Compound  Symmetry  Functional  Result
BaSr₄Mg  P4/mmm  mBEEF  cell volume V (Z = 1) 314.2 Å³
Hf₃ZrSe₈  P2/m  PET-OMAD-S+D3(BJ) (machine-learned potential)  cell volume V 270.6 Å³; number of formula units Z 1; volume per atom 22.55 Å³
BaBe₁₃  Fm3̄c  DFT (PBEsol)  cell volume V 1169 Å³; number of formula units Z 8
LiScF₄  R3̄m  PET-OMat-S (machine-learned potential)  cell volume V (hexagonal axes, Z = 3) 207.4 Å³
ScZn₃GaS₆  R3m  hybrid DFT (HSE06)  cell volume V (hexagonal axes, 33 atoms) 675.5 Å³; volume per atom 20.47 Å³
Lu5Ru4In  P4/mmm  r2SCAN-L  cell volume V 198.7 Å³; number of atoms in the cell 10
In₂Al₂N₃As  Pm  OFR2  cell volume V 123.2 Å³; number of atoms in the cell 8; volume per atom 15.40 Å³
cubic RbCdF₃  Pm3̄m  PET-MAD-S 1.6+D3(BJ) (machine-learned potential)  cell volume V 84.72 Å³; number of atoms in the cell 5
CrVMoO₇  P1̄  r2SCAN+U  cell volume V 279.4 Å³; number of formula units Z 2
NbWMo₄  Cmmm  r2SCAN+rVV10+SOC  cell volume V 190.9 Å³; number of formula units Z 2
Y3FeCd3Sb2  P-62m  DFT (PBE)  cell volume V (9 atoms) 217.1 Å³
Ge₅Si₁₀C  P3m1  DFT (r2SCAN)  cell volume V (16 atoms) 315.4 Å³
ordered Hf₀.₅Zr₀.₅S₁.₂₅Se₀.₇₅  Pm  r2SCAN+D3(BJ)  cell volume V (12 atoms) 283.0 Å³
CaLaPt₄  Immm  DFT (r2SCAN)  cell volume V 267.2 Å³; number of atoms in the cell 12; volume per atom 22.26 Å³
TaNbO  P4mm  HSE06+D3(BJ)  cell volume V (6 atoms) 76.73 Å³
CaRhP  Pnma  DFT (r2SCAN)  cell volume V (12 atoms) 210.5 Å³; volume per atom 17.54 Å³